Li3Np2PuSe6 (C2/m, monoclinic) was studied in r²SCAN shifted to the HSE06 gap, where its n(0) equals 2.66, its ε_∞ equals 7.05, its real refractive index (589 nm) equals 2.78, its static electronic birefringence equals 0.458, its Δn at 589 nm equals 0.508 and its absorption threshold for vertical transitions at α = 1 μm⁻¹ equals 1.70 eV.